Calculated properties

HSE06 hybrid DFT predicts that Tl4HgNb2O8 in C2/m has a unit cell volume of 2042 Å³ and a number of formula units Z of 6.
DFT (PBEsol) gives magnesium telluride in P63mc a unit cell volume (Z = 6) of 399.8 Å³ and a volume per atom of 33.32 Å³.
r2SCAN meta-GGA predicts that Pd2CuIn in I4/mmm has a unit cell volume (8 atoms) of 121.8 Å³.
AM05 gives SnSi2Ge3 in P3m1 a unit cell volume (6 atoms) of 143.4 Å³ and a volume per atom of 23.89 Å³.